Within DFT-r2SCAN, Pr1 Sn1 Zn1 (P63/mmc, hexagonal) is found to have a cell volume V (Z = 4) of 303.4 Å³ and a volume per atom of 25.28 Å³.
lonsdaleite elemental silicon was studied in SCC-DFTB (tight binding), where its volume of the conventional unit cell (4 atoms) equals 81.48 Å³.
Ca2ZnTe2S (Immm) was studied in DFT-PBEsol, where its cell volume (Z = 2) equals 314.8 Å³.
As2 Os3 (P-3m1, trigonal) was studied in rev-vdW-DF2, where its cell volume V (Z = 1) equals 78.66 Å³.